First-principles data

Yb$_{2}$Ti$_{2}$O$_{5}$Se$_{2}$ (space group C2/m) was studied in DFT (r2SCAN), where its cell volume (Z = 2) equals 339.9 Å³.
KSn$_{2}$Br$_{5}$ (space group I4/mcm) was studied in DFT (r2SCAN), where its unit cell volume (Z = 4) equals 1038 Å³.
LaB$_{4}$C$_{4}$ (space group P$\bar{6}$m2) was studied in PBEsol+D3(BJ), where its volume of the unit cell equals 113.5 Å³ and its number of formula units Z equals 1.
Within DFT (r2SCAN), BaCa(O$_{2}$)$_{2}$ (space group P2$_{1}$/c) is found to have a cell volume of 180.2 Å³ and a number of formula units Z of 2.
Mo$_{2}$IrPt (space group Pmmm) was studied in DFT (r2SCAN), where its cell volume equals 59.84 Å³ and its number of atoms in the cell equals 4.
Within DFT (r2SCAN), MgNiIrGa (space group F-43m) is found to have a conventional cell volume of 215.0 Å³ and a number of atoms in the cell of 16.
Within DFT (r2SCAN), Cu$_{2}$ZnO$_{3}$ (space group I$\bar{4}$m2) is found to have a volume of the conventional unit cell (Z = 2) of 133.6 Å³.
Ti$_{2}$RuNi$_{2}$Al$_{5}$ (space group P4/mmm) was studied in PET-OMat-S (machine-learned potential), where its unit-cell volume equals 140.9 Å³ and its number of atoms in the cell equals 10.
L12 UAl$_{3}$ was studied in revPBE, where its unit cell volume equals 79.24 Å³, its number of atoms in the cell equals 4 and its volume per atom equals 19.81 Å³.
Within DFT-PBEsol, Ga$_{2}$Al$_{3}$P$_{3}$As$_{2}$ (space group Imm2) is found to have a unit cell volume of 425.0 Å³ and a number of formula units Z of 2.
Ga5AlP6 (space group Cm) was studied in DFT-PBEsol, where its cell volume V equals 483.8 Å³ and its number of formula units Z equals 2.
Within DFT (r2SCAN), HfZr$_{3}$Se$_{2}$ (space group P4mm) is found to have a cell volume of 128.8 Å³ and a number of atoms in the cell of 6.
Within PET-OMat-S (machine-learned potential), Cd$_{2}$SnGeAs$_{4}$ (space group C2) is found to have a volume of the unit cell of 447.7 Å³ and a number of atoms in the cell of 16.
Mo$_{2}$ReO$_{8}$ (space group C2/m) was studied in r2SCAN+U, where its unit cell volume equals 334.6 Å³ and its number of atoms in the cell equals 22.
Within DFT (r2SCAN), Rb2ZnSeSO6 (space group R-3m) is found to have a cell volume V (hexagonal axes, Z = 6) of 1012 Å³.
AgGeF$_{5}$ (space group C2/c) was studied in DFT (r2SCAN), where its unit cell volume equals 416.1 Å³ and its number of atoms in the cell equals 28.